First-principles data

r2SCAN+U run on NiTi13Sn2O32 (Immm) (remark: the magnetic order is undecided) finished: magnetic moment = 0.35 μB/formula unit
r²SCAN run on cubic spinel CuCr2O4 finished: magnetic moment = 5.00 μB/formula unit
LAK run on KTiOSe (Pmm2) (remark: another spin order may be lower) finished: magnetic moment = 1.0 μB/formula unit
r²SCAN run on GaBO3 (P21) finished: magnetic moment = 0.00 μB/formula unit
HSE run on Na4NiPdCr2F14 (C2/m) (remark: doubtful: a missing or small moment may come from starting with too little spin, or none; another spin order may be lower) finished: magnetic moment = 8.00 μB/formula unit
r²SCAN run on Hf3VMn8 (Cm) finished: magnetic moment = 4.40 μB/formula unit
r²SCAN run on PuRuGaH2 (Cmcm) finished: magnetic moment = 0.00 μB/formula unit
r²SCAN run on C14 ZrAl2 (P63/mmc) finished: magnetic moment = 0.00 μB/formula unit
r2SCAN+rVV10 run on Li2C8(CO3) (P-6) finished: magnetic moment = 0.00 μB/formula unit
r²SCAN run on EuSi2S2 (P-3m1) finished: magnetic moment = 6.94 μB/formula unit
r²SCAN run on Fe3Cr8S16 (C2/m) finished: magnetic moment = 10.00 μB/formula unit
r²SCAN run on KCuCoF5 (Imma) (remark: another spin order may be lower) finished: magnetic moment = 3.23 μB/formula unit
GGA-PBEsol run on LaCo9Si4 (I4/mcm) (remark: the magnetic order is undecided) finished: magnetic moment = 3.13 μB/formula unit
r²SCAN run on BaAg3GaSe4 (I222) finished: magnetic moment = 0.00 μB/formula unit
GGA-PBE run on SrTa2O6 (Pbam) finished: magnetic moment = 0.00 μB/formula unit
r2SCANh run on ilmenite-type LiNbO3 finished: magnetic moment = 0.00 μB/formula unit
r2SCAN+rVV10 run on NaLiBe2F6 (C2/c) finished: magnetic moment = 0.00 μB/formula unit
optPBE-vdW run on Zr6FeNi (I4/mmm) (remark: another spin order may be lower) finished: magnetic moment = 0.52 μB/formula unit
DFT-LDA run on Re3Co5 (Pmm2) (remark: another spin order may be lower) finished: magnetic moment = 3.82 μB/formula unit
r²SCAN run on SrInRuO5 (C2/m) finished: magnetic moment = 0.00 μB/formula unit
HSE run on MgPt3O6 (Cmmm) finished: magnetic moment = 0.00 μB/formula unit
HSE run on BaS2 (C2/c) finished: magnetic moment = 0.00 μB/formula unit
r²SCAN run on Au2TlP2 (Cmcm) finished: magnetic moment = 0.00 μB/formula unit
r²SCAN run on Sc5Co4Ag (P4/mmm) finished: magnetic moment = 0.00 μB/formula unit